DFT results

Formula & Symmetry & System & Functional & Remark & Result \\
\hline
A15 Nb3Si & Pm-3n & +2.4% biaxial strain in the (111) plane, other dimensions held & r2SCAN meta-GGA & - & N(E) within ~0.2 eV of E$_F$ 1.315 states/eV per atom; elastic strain energy 21.96 meV/atom; average in-plane stress (tensile positive) 8.778 GPa \\
SrInSn$_4$ & Immm, No. 71 & - & rVV10 & - & N(E) within ~0.2 eV of E$_F$ 0.412 states/eV per atom \\
Ta$_2$Ni$_3$(110) surface & P4/nmm, No. 129 & d$_{slab}$ = 6.6 Å & HSE06 hybrid DFT & - & N(E) within ~0.2 eV of E$_F$ 0.453 states/eV per atom \\
TiMnCo$_6$ & P4/mmm, No. 123 & - & PBEsol+SOC & - & N(E) within ~0.2 eV of E$_F$ 1.206 states/eV per atom; max. atomic spin moment m$_s$ 1.609 Bohr magnetons; maximum absolute m$_{orb}$ over all atomic sites 0.017 Bohr magnetons \\
In$_2$PbFeCl$_6$ & R$\bar{3}$, No. 148 & -2.4% [11$\bar{2}$0] uniaxial strain, lateral dimensions fixed & DFT (PBEsol) & doubtful & N(E) within ~0.2 eV of E$_F$ 0.744 states/eV per atom \\
SrIn$_4$AgPd$_2$ & Immm, No. 71 & - & r²SCAN+SOC & - & N(E) within ~0.2 eV of E$_F$ 0.369 states/eV per atom \\
ScAg2Zn & Fm-3m & - & DFT-LDA & - & N(E) within ~0.2 eV of E$_F$ 0.594 states/eV per atom; Fermi velocity averaged over the Fermi surface 5.314 10⁵ m/s \\
Nb4W2Mo3 & P-3m1 & -1% biaxial strain in the (0001) plane & r2SCAN meta-GGA & doubtful & N(E) within ~0.2 eV of E$_F$ 0.544 states/eV per atom \\